DFT results

magnesium silicon nitride (MgSiN2) [Cm]
functional: DFT-PBEsol
unit cell volume: 170.8 Å³
number of formula units Z: 4
volume per atom: 10.68 Å³

ordered Hf0.5Ti0.5O2 [P21212]
functional: hybrid DFT (HSE06)
unit cell volume (12 atoms): 134.2 Å³

perovskite magnesium metagermanate [Pnma]
functional: SevenNet-l3i5 (machine-learned potential)
unit cell volume: 191.0 Å³
number of formula units Z: 4

InAlPBi [P3m1]
functional: WC
unit cell volume: 113.7 Å³
number of formula units Z: 1

K2PtI6 [Fm-3m]
functional: DFT (r2SCAN)
unit cell volume: 1432 Å³
number of formula units Z: 4

Al2PAs [P-4m2]
functional: RPBE
unit cell volume: 91.09 Å³
number of formula units Z: 1

NiAg [P4/mmm]
functional: PET-OMat-S (machine-learned potential)
unit cell volume: 28.23 Å³
number of formula units Z: 1

HfNiBC [Cmcm]
functional: DFT (r2SCAN)
unit cell volume: 168.5 Å³
number of formula units Z: 4

Ba2SrTi3O9 [Cmmm]
functional: DFT-PBEsol
unit cell volume (30 atoms): 369.9 Å³

MoZr5N5 [C2/m]
functional: PET-OMAD-S (machine-learned potential)
unit cell volume (22 atoms): 273.9 Å³

Au2B [P63/mmc]
functional: DFT (LDA)
unit cell volume: 83.61 Å³
number of formula units Z: 2

ordered In0.25Al0.75As0.25Sb0.75 [R3m]
functional: mBEEF
unit cell volume (hexagonal axes): 694.2 Å³
number of atoms in the cell: 24

CuAuSb [P4/nmm]
functional: DFT (r2SCAN)
unit cell volume (6 atoms): 112.0 Å³
volume per atom: 18.66 Å³

NiBeSi [P4/nmm]
functional: DFT (r2SCAN)
unit cell volume: 63.30 Å³
number of formula units Z: 2
volume per atom: 10.55 Å³

LaLuAl2O6 [R32]
functional: DFT (r2SCAN)
unit cell volume (hexagonal axes, Z = 3): 313.5 Å³

ZnCuSi2O6 [R3]
functional: DFT-PBEsol
unit cell volume (hexagonal axes): 268.9 Å³
number of atoms in the cell: 30

CsCu2I3 [Cmcm]
functional: SCAN
unit cell volume: 841.4 Å³
number of formula units Z: 4

Sc2PdAg [P4/mmm]
functional: PET-OMAD-S (machine-learned potential)
unit cell volume: 73.36 Å³
number of formula units Z: 1

sodium metasilicate (Na2SiO3) [Cmc21]
functional: PBEsol+D3
unit cell volume (24 atoms): 302.6 Å³

CsK2I3 [P-3m1]
functional: TM
unit cell volume (6 atoms): 281.4 Å³

Y3HfAl8 [R3m]
functional: DFT (r2SCAN)
unit cell volume (hexagonal axes): 697.0 Å³
number of formula units Z: 3

Al4BAs3Sb2 [R3m]
functional: PET-OMat-S (machine-learned potential)
unit cell volume (hexagonal axes, Z = 3): 727.6 Å³

Rh2Sn6Ge [P-3m1]
functional: DFT (r2SCAN)
unit cell volume (Z = 8): 1764 Å³

zinc-blende GaP [F-43m]
functional: PET-OMat-S (machine-learned potential)
unit cell volume (8 atoms): 166.9 Å³

LiAuAl2 [F-43m]
functional: DFT (r2SCAN)
unit cell volume (16 atoms): 245.6 Å³

MoRu8 [I4/mmm]
functional: PET-OMat-S (machine-learned potential)
unit cell volume: 252.6 Å³
number of atoms in the cell: 18

WCu [P4/nmm]
functional: DFT-PBEsol
unit cell volume: 55.46 Å³
number of formula units Z: 2
volume per atom: 13.87 Å³

KTl2Zn2F7 [I4/mmm]
functional: DFT (r2SCAN)
unit cell volume (24 atoms): 366.5 Å³

AlB3As4 [P-43m]
functional: PET-OMAD-S+D3(BJ) (machine-learned potential)
unit cell volume (Z = 1): 124.0 Å³

MnCuP [Pnma]
functional: DFT-PBE
unit cell volume (Z = 4): 152.4 Å³

BaSrCa4F12 [C2/m]
functional: PBE+D3(BJ)
unit cell volume: 547.5 Å³
number of formula units Z: 2
volume per atom: 15.21 Å³

CaGe2Si2 [P63/mmc]
functional: PET-OMAD-S (machine-learned potential)
unit cell volume: 200.4 Å³
number of formula units Z: 2
volume per atom: 20.04 Å³